kesterite Ag2ZnSnTe4 (+2.25% (001) biaxial strain, out-of-plane dimension fixed) was studied in HSEsol, where its computed direct band gap equals 0.780 eV, its E_strained − E_unstrained equals 9.451 meV/atom and its avg. in-plane stress (+ = tension) equals 2.049 GPa. Ti2Pd3 on GaAs(110) was studied in r2SCAN with HSE06 band edges (remark: this method failed its lab check), where its barrier height Φ_Bn equals 0.50 eV and its barrier height Φ_Bp equals 0.72 eV. I4/mmm Pt2Si(101) on P41212 TeO2(100) was studied in r2SCAN+rVV10, where its minimum atom–atom distance between film and substrate equals 2.21 Å and its interfacial dipole energy equals 0.677 eV. Within r2SCAN, hexagonal Zr6Ge2B [P-62m] is found to have an absorption cross section per unit volume of a small sphere in water from 400 to 700 nm of 15 μm²/μm³ and an absorption cross section per unit volume of a small sphere in water from 700 to 1350 nm of 3.7 μm²/μm³. Within LDA, Te at the Br position in monoclinic CuH6N2Br [C2/c] (with 16.7% tellurium) is found to have a total magnetic moment per cell of 0.995 Bohr magnetons and a largest on-site spin moment of 0.203 Bohr magnetons. Within r2SCAN, orthorhombic Zr8Fe3Cu [C222] is found to have a cell volume per atom of 19.1 A^3/atom. monoclinic GaCrO3 [C2/m] was studied in HSEsol, where its computed band-gap energy equals 4.44 eV. Within r2SCAN+rVV10, the (111) surface plane of cesium hexaiodostannate(IV) double perovskite (CsI3-terminated, with Sn beneath, from the bulk band edges) is found to have a valence band maximum below the vacuum level of 5.81 eV. Measurements on Cs2SnI6 (Fm-3m) find a surface ionisation energy of 5.92 eV (approximate value, X-ray photoelectron spectroscopy). CoAl(BO3)2 [R-3] (temperature: 300, grain: 20) was studied in r2SCAN, where its κ_L along c at 300 K (r2SCAN-BTE) equals 40.99 W/mK. Sb at the Sn position (site 4 of 4) in hexagonal Au2InSn3 [P-6m2] (on 1 of 18 sublattice sites) was studied in r2SCAN, where its mean density of states in a window of roughly ±0.4 eV centred on E_F equals 0.420 states/eV per atom. rhombohedral antimony tritelluride (temperature: 300 K) was studied in r2SCAN+rVV10, where its cubic anharmonicity of the forces at classical thermal amplitudes as a percentage of the harmonic term equals 21, its percentage of the inverse lifetime of heat-carrying phonons due to four-phonon collisions equals 9 and its tunnelling contribution as a percentage of thermal conductivity equals 10. Rb2C3O3N3H [Cmcm] was studied in r2SCAN, where its Rb 4p orbital occupancy per atom equals 6.0, its rubidium 4p band centre (filled states only, valence band top at zero) equals -8.76 eV, its C 2p orbital occupancy per atom equals 1.8, its carbon 2p band centre (filled states only, valence band top at zero) equals -5.97 eV, its O 2p orbital occupancy per atom equals 4.8 and its oxygen 2p band centre (filled states only, valence band top at zero) equals -2.41 eV.